DFT results

When alpha-PbO2-type GeO2 is calculated with r2SCAN, the modulus of rigidity (G) is 148 GPa and the E is 375 GPa. Experiment gives GeO2 (amorphous) a Young's modulus of 43 GPa. Experiment gives GeO2 (amorphous, vitreous) a shear modulus of 18.1 GPa (298 K). When Fe4RhIr [C2/m, #12] is calculated with r2SCAN, the modulus of rigidity (G) is 98.1 GPa, the E is 255 GPa, the Poisson ratio (ν) is 0.30, the mass density is 11.1 g/cc, the bulk modulus of elasticity is 211 GPa and the universal anisotropy is 0.56. We ran r2SCAN on BaMo3O10 [P2_1/c, #14] and found that its modulus of rigidity (G) is 30.8 GPa, its E is 76.7 GPa, its Poisson ratio (ν) is 0.25, its mass density is 5.00 g/cc, its bulk modulus of elasticity is 42.7 GPa and its universal anisotropy is 1.3. We ran r2SCAN on Sc3Zn2Ga3 [Cmcm, #63] and found that its modulus of rigidity (G) is 61.1 GPa, its E is 149 GPa, its Poisson ratio (ν) is 0.22, its mass density is 5.48 g/cc, its bulk modulus of elasticity is 89.9 GPa and its universal anisotropy is 0.11. When Cr5Rh6Pt [Immm] is calculated with r2SCAN, the modulus of rigidity (G) is 118 GPa, the E is 295 GPa, the Poisson ratio (ν) is 0.26, the mass density is 10.8 g/cc, the bulk modulus of elasticity is 201 GPa and the universal anisotropy is 0.72. We ran r2SCAN on MgIn2TiO6 [R3, #146] and found that its modulus of rigidity (G) is 76.4 GPa, its E is 198 GPa, its Poisson ratio (ν) is 0.30, its mass density is 5.80 g/cc, its bulk modulus of elasticity is 161 GPa and its universal anisotropy is 0.28. We ran r2SCAN on K7(P6O18)(NO3)·H2O [P1, #1] and found that its modulus of rigidity (G) is 14.4 GPa, its E is 37.0 GPa, its Poisson ratio (ν) is 0.28, its mass density is 2.47 g/cc, its bulk modulus of elasticity is 28.0 GPa and its universal anisotropy is 0.34. When Ra2InO3Cl [P4/nmm, #129] is calculated with r2SCAN, the modulus of rigidity (G) is 32.0 GPa, the E is 82.9 GPa, the Poisson ratio (ν) is 0.29, the mass density is 7.52 g/cc, the bulk modulus of elasticity is 65.0 GPa and the universal anisotropy is 0.70. We ran r2SCAN on HfAu4 [I4/m, #87] and found that its modulus of rigidity (G) is 38.1 GPa, its E is 106 GPa, its Poisson ratio (ν) is 0.39, its mass density is 18 g/cc, its bulk modulus of elasticity is 162 GPa and its universal anisotropy is 2.1. We ran r²SCAN+rVV10 on Zr2Se3S [Pmn21] and found that its modulus of rigidity (G) is 20.3 GPa, its E is 50.6 GPa, its Poisson ratio (ν) is 0.25, its mass density is 4.93 g/cc, its bulk modulus of elasticity is 27.1 GPa and its universal anisotropy is 6.2. We ran r2SCAN on LaVN3 [P1, #1] and found that its modulus of rigidity (G) is 44.2 GPa, its E is 117 GPa, its Poisson ratio (ν) is 0.32, its mass density is 5.33 g/cc, its bulk modulus of elasticity is 107 GPa and its universal anisotropy is 0.45. When HfMo3Mn8 [P3m1] is calculated with r2SCAN, the modulus of rigidity (G) is 99.8 GPa, the E is 234 GPa, the Poisson ratio (ν) is 0.17, the mass density is 8.83 g/cc, the bulk modulus of elasticity is 119 GPa and the universal anisotropy is 0.06. When TiW2O8 [C2/c, #15] is calculated with r²SCAN+rVV10, the modulus of rigidity (G) is 57 GPa and the E is 150 GPa. When CaLaAu3 [Cmcm, #63] is calculated with r2SCAN, the modulus of rigidity (G) is 13.2 GPa, the E is 37.3 GPa, the Poisson ratio (ν) is 0.41, the mass density is 10.3 g/cc, the bulk modulus of elasticity is 62.6 GPa and the universal anisotropy is 3.1. We ran r²SCAN+rVV10 on RbAu4Sb12 [Im-3, #204] and found that its modulus of rigidity (G) is 22 GPa and its E is 59 GPa. When Sc2Si4O11 [P-1, #2] is calculated with r2SCAN, the modulus of rigidity (G) is 65 GPa and the E is 167 GPa. We ran r2SCAN on LaRhPdSi2 [I-4m2, #119] and found that its modulus of rigidity (G) is 43.7 GPa, its E is 118 GPa, its Poisson ratio (ν) is 0.35, its mass density is 7.53 g/cc, its bulk modulus of elasticity is 127 GPa and its universal anisotropy is 3.6. We ran r2SCAN on Ta5Nb2 [I4/mmm] and found that its modulus of rigidity (G) is 50 GPa and its E is 139 GPa. When La2AuGe [P2_1/m, #11] is calculated with r2SCAN, the modulus of rigidity (G) is 22.4 GPa, the E is 60.3 GPa, the Poisson ratio (ν) is 0.34, the mass density is 8.14 g/cc, the bulk modulus of elasticity is 64.3 GPa and the universal anisotropy is 1.2. When Hg2Nb2O7 pyrochlore is calculated with r2SCAN, the modulus of rigidity (G) is 74.7 GPa, the E is 195 GPa, the Poisson ratio (ν) is 0.31, the mass density is 8.06 g/cc, the bulk modulus of elasticity is 168 GPa and the universal anisotropy is 0.03. We ran r²SCAN+rVV10 on NiSb2Se4 [C2/m, #12] and found that its modulus of rigidity (G) is 13.5 GPa, its E is 35.1 GPa, its Poisson ratio (ν) is 0.30, its mass density is 5.92 g/cc, its bulk modulus of elasticity is 24.2 GPa and its universal anisotropy is 6.7. When YTcSi3 [I4mm, #107] is calculated with r2SCAN, the modulus of rigidity (G) is 35 GPa and the E is 96 GPa. We ran r2SCAN on YNi4B2 [P4_2/mnm, #136] and found that its modulus of rigidity (G) is 99.3 GPa, its E is 256 GPa, its Poisson ratio (ν) is 0.29, its mass density is 7.49 g/cc, its bulk modulus of elasticity is 202 GPa and its universal anisotropy is 0.49. We ran r²SCAN+rVV10 on La6Sb2AsSe3 [C2/m] and found that its modulus of rigidity (G) is 37.7 GPa, its E is 95.3 GPa, its Poisson ratio (ν) is 0.26, its mass density is 6.29 g/cc, its bulk modulus of elasticity is 67.4 GPa and its universal anisotropy is 1.7.